Computed values

Q: What does r2SCAN shifted to the HSE06 gap+SOC give for Rb2K2PuO6 (C2/m)?
A: The calculated onset energy in excess of the band gap Eg is 0.04 eV, the energy at which direct absorption first reaches 10 per micrometre is 4.12 eV, the direct contribution to the absorption coefficient at 589 nm is 0.00 per μm and the ideal solar conversion efficiency of a 0.5 micron thick PV cell without phonon-assisted absorption is 10.2 %.

Q: What does r2SCAN shifted to the HSE06 gap give for rhombohedral Ag₇VF₁₂ (R3̄, No. 148)?
A: The calculated onset energy in excess of the band gap Eg is 0.00 eV, the energy at which direct absorption first reaches 10 per micrometre is 0.95 eV, the direct contribution to the absorption coefficient at 589 nm is 11 per μm and the ideal solar conversion efficiency of a 0.5 micron thick PV cell without phonon-assisted absorption is 30.4 %.

Q: What does r2SCAN shifted to the HSE06 gap give for tetragonal Cs₂RbAu₃ (P4/mmm, No. 123)?
A: The calculated onset energy in excess of the band gap Eg is 0.93 eV, the energy at which direct absorption first reaches 10 per micrometre is 2.22 eV, the direct contribution to the absorption coefficient at 589 nm is 5.6 per μm and the ideal solar conversion efficiency of a 0.5 micron thick PV cell without phonon-assisted absorption is 9.9 %.

Q: What does r2SCAN+rVV10 shifted to the HSE06 gap give for CsGd2CuS4 (Cmcm)?
A: The calculated onset energy in excess of the band gap Eg is 0.87 eV, the energy at which direct absorption first reaches 10 per micrometre is 3.30 eV, the direct contribution to the absorption coefficient at 589 nm is 0.56 per μm and the ideal solar conversion efficiency of a 0.5 micron thick PV cell without phonon-assisted absorption is 12.2 %.

Q: What does r2SCAN+rVV10 shifted to the HSE06 gap give for monoclinic Na₂CaCeBr₈ (P2/m, No. 10)?
A: The calculated onset energy in excess of the band gap Eg is 0.15 eV, the energy at which direct absorption first reaches 10 per micrometre is 2.18 eV, the direct contribution to the absorption coefficient at 589 nm is 3.4 per μm and the ideal solar conversion efficiency of a 0.5 micron thick PV cell without phonon-assisted absorption is 22.1 %.

Task: estimate the r2SCAN+rVV10 shifted to the HSE06 gap result for triclinic Gd₆FeCl₁₀ (P1̄, No. 2).
Answer: calculated onset energy in excess of the band gap Eg 0.04 eV, energy at which direct absorption first reaches 10 per micrometre 1.91 eV, direct contribution to the absorption coefficient at 589 nm 9.7 per μm and ideal solar conversion efficiency of a 0.5 micron thick PV cell without phonon-assisted absorption 25.0 %

Q: What does r2SCAN shifted to the HSE06 gap give for monoclinic BiRuO₄ (Pc, No. 7)?
A: The calculated onset energy in excess of the band gap Eg is 0.16 eV, the energy at which direct absorption first reaches 10 per micrometre is 1.50 eV, the direct contribution to the absorption coefficient at 589 nm is 50 per μm and the ideal solar conversion efficiency of a 0.5 micron thick PV cell without phonon-assisted absorption is 28.0 %.

Q: What does r2SCAN+rVV10 shifted to the HSE06 gap give for triclinic CeAgH₂Br₈ (P1̄, No. 2)?
A: The calculated onset energy in excess of the band gap Eg is 0.02 eV, the energy at which direct absorption first reaches 10 per micrometre is 1.16 eV, the direct contribution to the absorption coefficient at 589 nm is 8.2 per μm and the ideal solar conversion efficiency of a 0.5 micron thick PV cell without phonon-assisted absorption is 32.3 %.